Simulation summary

* Zn2SnSe4 (I-4, no. 82): r²SCAN+rVV10 volume 25.1 Å³/atom
* FeRuP4 (P2/m, no. 10), valence-band holes: r²SCAN + SOC (remark: The undoped crystal's own electrons and holes change the coefficient by 10 μV/K or more up to 10¹⁹ per cm³ at 600 K and up to 10²⁰ at 900 K, and the second set's often at heavier doping and lower temperature too. Those values hang on the gap, and on giving electrons and holes the same relaxation time. r2SCAN usually makes a gap too narrow. HSE06 gives these bands a gap of 1.11 eV) Seebeck coefficient at 600 K and a carrier concentration of 1e+18 cm⁻³ 211 μV/K, Seebeck coefficient at 600 K and a carrier concentration of 1e+19 cm⁻³ 466 μV/K, Seebeck coefficient at 600 K and a carrier concentration of 1e+20 cm⁻³ 319 μV/K, Seebeck coefficient at 600 K and a carrier concentration of 1e+21 cm⁻³ 149 μV/K
* Rb4Ac3PuS8 (R-3m, no. 166): r²SCAN+rVV10 Pu magnetic moment 4.78 μ_B
* TiMo3S2Te6 (P3m1, no. 156), As_Te (site 1 of 6), 1 out of 24: HSE density of electronic states g(E) within roughly 0.4 eV on either side of the Fermi level 0.171 states/eV per atom
* Ni2Fe3Cr(PO4)6 (R3): r²SCAN+U heat of formation -2.11 eV atom⁻¹
* Co3PdNi2 (P-6m2): GGA-PBEsol speed of sound (shear waves, polycrystal) 3.137 km/s, Debye temperature from elastic constants 466.0 K
* Co2C (Pnnm, no. 58), (001) in-plane biaxial strain of -1.5%: PET-OMat-S (machine-learned potential) (remark: without LO-TO splitting) highest-frequency Γ mode without LO–TO splitting 694 cm^-1
* K2PdF3Cl (Amm2, no. 38), Cu_Pd, 1 out of 4: WC (remark: doubtful: it includes the strain energy of another functional's geometry) substitutional energy -0.33 eV
* ErNiO3 perovskite (P21/c, no. 14): r²SCAN+U (remark: 4f levels left out) distance to the convex hull 0.0 meV per atom, calculated density 8.77 g/cm3, net magnetic moment excluding 4f moments 1 μB per formula unit
* SrReO3 (C2/m, no. 12): r²SCAN effective mass of electrons at an angle of 27° to [101] 2.9 m0, electron effective mass perpendicular to that direction 1.8 m0
* BaSi4O9 (P-6c2), K on Ba's site, in the growth that favours it most: r²SCAN with HSE06 band edges (remark: further charges may be stable) ΔE_f(q = +1) with the Fermi energy at the VBM 2.46 eV, ΔE_f(q = 0) with the Fermi energy at the VBM 1.52 eV, ΔE_f(q = -1) with the Fermi energy at the VBM 2.81 eV
* NiRuZnGe (F-43m, no. 216): r²SCAN σ_abs/V for a small spherical nanoparticle in water at λ = 400–700 nm 17 μm²/μm³, σ_abs/V for a small spherical nanoparticle in water at λ = 700–1350 nm 6.7 μm²/μm³
* YNiCuGe2 (I-4m2): r²SCAN heat of formation -0.63 eV atom⁻¹
* InGaIrO6 (P-31c, no. 163): r²SCAN bulk elastic modulus 176 GPa
* Ga0.0625In0.9375As/InP heterojunction (substrate: InP(001)): HSE06 + SOC conduction band discontinuity ΔE_c (positive if higher in InP) 0.468 eV, valence band discontinuity ΔE_v (positive if higher in Ga0.0625In0.9375As) 0.570 eV, calculated energy gap of Ga0.0625In0.9375As 0.346 eV, calculated energy gap of InP 1.384 eV
* amorphous Si65Mg35 oxynitride with 56% N: r²SCAN+rVV10 (remark: a learned potential made the glass) ε_∞ 3.36, ε_s 8.73
* Ba2MnTeO6 (Fm-3m): r²SCAN+U shear modulus G 69.6 GPa, Young's modulus E 177 GPa, transverse contraction ratio 0.27, calculated density 6.59 g/cm3, incompressibility K 128 GPa, universal anisotropy 0.25
* C8H4B2S6 (P21/c): r²SCAN + SOC energy separation of the spin-split valence bands 0.00 meV, coefficient α of the SOC-induced valence-band spin splitting 0.00 eV Å, conduction-electron spin splitting 0.00 meV, spin-splitting parameter α of the conduction band 0.00 eV Å
* InTaF6 (Fm-3m, no. 225): r²SCAN calculated direct band gap 4.10 eV, calculated band gap with SOC 3.97 eV
* alpha-quartz SiO2, valence-band holes: HSE06 + SOC Seebeck coefficient at 300 K and a carrier concentration of 1e+18 cm⁻³ 804 μV/K, Seebeck coefficient at 300 K and a carrier concentration of 1e+19 cm⁻³ 605 μV/K, Seebeck coefficient at 300 K and a carrier concentration of 1e+20 cm⁻³ 408 μV/K, Seebeck coefficient at 300 K and a carrier concentration of 1e+21 cm⁻³ 215 μV/K
* 4H-SnS2 (P63mc), electrons: r²SCAN + SOC Seebeck coefficient at 300 K and a carrier concentration of 1e+18 cm⁻³ -490 μV/K, Seebeck coefficient at 300 K and a carrier concentration of 1e+19 cm⁻³ -295 μV/K, Seebeck coefficient at 300 K and a carrier concentration of 1e+20 cm⁻³ -122 μV/K, Seebeck coefficient at 300 K and a carrier concentration of 1e+21 cm⁻³ -37 μV/K
* Sc3PtCu2 (P-3m1, no. 164): r²SCAN shear modulus G 47 GPa, Young's modulus E 124 GPa
* FrAm(PO4)2 (C2/m, no. 12): HSE calculated direct band gap 1.43 eV
* AgLu2AsSe2 (I-4m2): GGA-PBEsol heat of formation -0.92 eV atom⁻¹